CdIn₂GeBi₄ [I4̄2m] by MACE-MPA-0 (machine-learned potential) → C44 9.97 GPa, Hill-averaged Poisson ratio 0.384, polycrystalline longitudinal elastic wave velocity v_l 2.467 km s⁻¹, transverse elastic wave velocity in the polycrystal 1.069 km s⁻¹, Θ_D (elastic) 107.4 K
Y2CF2 [P-3m1] by SevenNet-0 (machine-learned potential) → C44 56.26 GPa, Hill-averaged Poisson ratio 0.342, polycrystalline longitudinal elastic wave velocity v_l 6.022 km s⁻¹, transverse elastic wave velocity in the polycrystal 2.954 km s⁻¹, Θ_D (elastic) 399.6 K
NbHf2SiC4 [P3m1] by MACE-MPA-0 (machine-learned potential) → C44 35.70 GPa, Hill-averaged Poisson ratio 0.373, polycrystalline longitudinal elastic wave velocity v_l 5.018 km s⁻¹, transverse elastic wave velocity in the polycrystal 2.256 km s⁻¹, Θ_D (elastic) 311.6 K
Ir₂ZrHfAs₂ [P4̄m2] by BEEF-vdW → C44 65.35 GPa, Hill-averaged Poisson ratio 0.336, polycrystalline longitudinal elastic wave velocity v_l 4.469 km s⁻¹, transverse elastic wave velocity in the polycrystal 2.223 km s⁻¹, Θ_D (elastic) 276.0 K
TiNb5C3 [R3] by SevenNet-0 (machine-learned potential) (remark: doubtful: the cell is unstable against strain in DFT) → C44 40.42 GPa, Hill-averaged Poisson ratio 0.357, polycrystalline longitudinal elastic wave velocity v_l 6.275 km s⁻¹, transverse elastic wave velocity in the polycrystal 2.961 km s⁻¹, Θ_D (elastic) 410.1 K
NbSeSH [R3m], 2 + 2 superlattice by r2SCAN+D3(BJ) → C44 13.92 GPa, Hill-averaged Poisson ratio 0.237
ZnCoSr₂O₂Se₂ [P3m1] by MACE-MPA-0 (machine-learned potential) → C44 28.67 GPa, Hill-averaged Poisson ratio 0.290, polycrystalline longitudinal elastic wave velocity v_l 4.241 km s⁻¹, transverse elastic wave velocity in the polycrystal 2.305 km s⁻¹, Θ_D (elastic) 278.3 K
BaNbP2 [R-3m] by PET-OMat-S (machine-learned potential) → C44 67.63 GPa, Hill-averaged Poisson ratio 0.262, polycrystalline longitudinal elastic wave velocity v_l 5.090 km s⁻¹, transverse elastic wave velocity in the polycrystal 2.892 km s⁻¹, Θ_D (elastic) 337.5 K
Au₅HfY₄ [P4/mmm] by MACE-MPA-0 (machine-learned potential) → C44 34.75 GPa, Hill-averaged Poisson ratio 0.334, polycrystalline longitudinal elastic wave velocity v_l 3.470 km s⁻¹, transverse elastic wave velocity in the polycrystal 1.732 km s⁻¹, Θ_D (elastic) 204.1 K
Hg₄STe₃ [P3m1] by PBEsol → C44 11.24 GPa, Hill-averaged Poisson ratio 0.365, polycrystalline longitudinal elastic wave velocity v_l 2.793 km s⁻¹, transverse elastic wave velocity in the polycrystal 1.286 km s⁻¹, Θ_D (elastic) 135.7 K
GaIn₄P₄As [I4̄m2] by GFN1-xTB (tight binding) → C44 30.29 GPa, Hill-averaged Poisson ratio 0.334, empirically estimated Vickers hardness 3.767 GPa, polycrystalline longitudinal elastic wave velocity v_l 4.617 km s⁻¹, transverse elastic wave velocity in the polycrystal 2.307 km s⁻¹, Θ_D (elastic) 260.8 K
Cu₃Nb [Fm3̄m] by PBEsol → C44 104.5 GPa, Hill-averaged Poisson ratio 0.365
CdHgSTe [R3m] by PBEsol → C44 11.93 GPa, Hill-averaged Poisson ratio 0.367, polycrystalline longitudinal elastic wave velocity v_l 3.182 km s⁻¹, transverse elastic wave velocity in the polycrystal 1.460 km s⁻¹, Θ_D (elastic) 158.3 K
bcc lithium by optB88-vdW (remark: from a calculation that gave no moduli) → C44 11.1 GPa, C66 11.1 GPa; vs experimental value: C44 10.8 GPa (bcc, 78 K)
Y₄La [I4/m] by PET-OMAD-S (machine-learned potential) → C44 21.55 GPa, Hill-averaged Poisson ratio 0.303, polycrystalline longitudinal elastic wave velocity v_l 3.225 km s⁻¹, transverse elastic wave velocity in the polycrystal 1.715 km s⁻¹, Θ_D (elastic) 180.3 K
HgMg₂N₂ [I4/mmm] by PET-OMat-S (machine-learned potential) → C44 35.41 GPa, Hill-averaged Poisson ratio 0.271, polycrystalline longitudinal elastic wave velocity v_l 5.068 km s⁻¹, transverse elastic wave velocity in the polycrystal 2.840 km s⁻¹, Θ_D (elastic) 397.3 K
IrRu₂O₆ [P3̄m1] by SevenNet-l3i5 (machine-learned potential) → C44 104.7 GPa, Hill-averaged Poisson ratio 0.357, polycrystalline longitudinal elastic wave velocity v_l 6.431 km s⁻¹, transverse elastic wave velocity in the polycrystal 3.034 km s⁻¹, Θ_D (elastic) 477.5 K
YScSe [P4/nmm] by PET-MAD-S 1.6 (machine-learned potential) → C44 46.67 GPa, Hill-averaged Poisson ratio 0.284, polycrystalline longitudinal elastic wave velocity v_l 4.667 km s⁻¹, transverse elastic wave velocity in the polycrystal 2.561 km s⁻¹, Θ_D (elastic) 303.8 K
Hg₆MgS₇ [R3m] by PET-OMAD-S (machine-learned potential) → C44 12.21 GPa, Hill-averaged Poisson ratio 0.389, polycrystalline longitudinal elastic wave velocity v_l 3.338 km s⁻¹, transverse elastic wave velocity in the polycrystal 1.425 km s⁻¹, Θ_D (elastic) 164.2 K
Mg₂Cd₂SeTe₃ [P3m1] by PET-OMat-S (machine-learned potential) → C44 11.49 GPa, Hill-averaged Poisson ratio 0.336, polycrystalline longitudinal elastic wave velocity v_l 3.443 km s⁻¹, transverse elastic wave velocity in the polycrystal 1.711 km s⁻¹, Θ_D (elastic) 177.3 K
Bi₂K₃Cs₃ [P3m1] by PET-OMAD-S (machine-learned potential) → C44 4.19 GPa, Hill-averaged Poisson ratio 0.273, polycrystalline longitudinal elastic wave velocity v_l 2.041 km s⁻¹, transverse elastic wave velocity in the polycrystal 1.141 km s⁻¹, Θ_D (elastic) 103.1 K
K₂Cs₂OI₂ [I4/mmm] by MACE-MPA-0 (machine-learned potential) → C44 2.04 GPa, Hill-averaged Poisson ratio 0.293
HfScCu [P4/nmm] by MACE-MPA-0 (machine-learned potential) → C44 55.51 GPa, Hill-averaged Poisson ratio 0.252, polycrystalline longitudinal elastic wave velocity v_l 4.035 km s⁻¹, transverse elastic wave velocity in the polycrystal 2.322 km s⁻¹, Θ_D (elastic) 285.5 K
MoWNbTa [F4̄3m] by r²SCAN → C44 54.34 GPa, Hill-averaged Poisson ratio 0.364, polycrystalline longitudinal elastic wave velocity v_l 4.969 km s⁻¹, transverse elastic wave velocity in the polycrystal 2.297 km s⁻¹, Θ_D (elastic) 300.9 K
Cr₂V₅Mn [I4/mmm] by SevenNet-l3i5 (machine-learned potential) → C44 51.72 GPa, Hill-averaged Poisson ratio 0.380
Ni₃Pt₂Pd₃ [R3m] by PET-OMat-S (machine-learned potential) → C44 61.21 GPa, Hill-averaged Poisson ratio 0.337, polycrystalline longitudinal elastic wave velocity v_l 4.640 km s⁻¹, transverse elastic wave velocity in the polycrystal 2.302 km s⁻¹, Θ_D (elastic) 320.0 K
GaAgSiSe₄ [I4̄] by PET-MAD-S 1.6 (machine-learned potential) → C44 28.22 GPa, Hill-averaged Poisson ratio 0.271, polycrystalline longitudinal elastic wave velocity v_l 3.555 km s⁻¹, transverse elastic wave velocity in the polycrystal 1.992 km s⁻¹, Θ_D (elastic) 226.4 K
IrMoTaV [F4̄3m] by PBEsol → C44 107.1 GPa, Hill-averaged Poisson ratio 0.318, polycrystalline longitudinal elastic wave velocity v_l 5.389 km s⁻¹, transverse elastic wave velocity in the polycrystal 2.784 km s⁻¹, Θ_D (elastic) 377.1 K
Al₂Pt₅U [I4/mmm] by MACE-MPA-0 (machine-learned potential) → C44 44.51 GPa, Hill-averaged Poisson ratio 0.403, polycrystalline longitudinal elastic wave velocity v_l 3.894 km s⁻¹, transverse elastic wave velocity in the polycrystal 1.573 km s⁻¹, Θ_D (elastic) 209.8 K
TlLaSe₂ [P6₃/mmc] by PET-OMAD-S (machine-learned potential) → C44 19.40 GPa, Hill-averaged Poisson ratio 0.376, polycrystalline longitudinal elastic wave velocity v_l 2.692 km s⁻¹, transverse elastic wave velocity in the polycrystal 1.198 km s⁻¹, Θ_D (elastic) 128.5 K
Pd5In [P-62m] by MACE-MPA-0 (machine-learned potential) → C44 38.55 GPa, Hill-averaged Poisson ratio 0.361, polycrystalline longitudinal elastic wave velocity v_l 4.261 km s⁻¹, transverse elastic wave velocity in the polycrystal 1.985 km s⁻¹, Θ_D (elastic) 262.8 K
Ag₆Au₈Pt [R3̄] by PET-OMAD-S (machine-learned potential) → C44 19.83 GPa, Hill-averaged Poisson ratio 0.455, polycrystalline longitudinal elastic wave velocity v_l 3.201 km s⁻¹, transverse elastic wave velocity in the polycrystal 0.917 km s⁻¹, Θ_D (elastic) 121.1 K